{"compound": "(110) CaTmBC2 surface", "space_group": "I4mm", "method": "RPBE", "RPBE energy barrier for dissociative chemisorption of NH3(g) [eV]": 0.00, "activation barrier Ea for NH3(ads) dissociation calculated with the RPBE functional [eV]": 0.58, "DFT-RPBE transition state energy for dissociative chemisorption of NH3 [eV]": -0.02, "RPBE molecular adsorption energy of NH3 [eV]": -0.60, "dissociative chemisorption energy of NH3 with fragments on neighbouring sites at the RPBE level [eV]": -1.67}